Computed values

crystal; symmetry; method; result
SrMoON2; P1, triclinic; r²SCAN shifted to the HSE06 gap; "n (λ = 589 nm, E at 46° to c) 2.99; refractive index at 589 nm for light polarized at 28° to b 3.17; refractive index at 589 nm in a direction 32° from the a axis 3.61"
LaYPd4Sn2; P-6m2, hexagonal; DFT (r2SCAN); "dNN(Pd–Sn) 2.74 Å; dNN(Y–Pd) 2.95 Å; dNN(La–Pd) 3.09 Å"
Ba8RhAg6; R-3, rhombohedral; DFT (r2SCAN); "mean Bader atomic volume of barium 35.0 Å³; mean Bader atomic volume of rhodium 37.5 Å³; mean Bader atomic volume of silver 45.6 Å³"
Cu5Au4Zn; C2/m, monoclinic; DFT (r2SCAN); "average QTAIM charge of Cu 0.26 e; average QTAIM charge of Au -0.46 e; average QTAIM charge of Zn 0.54 e"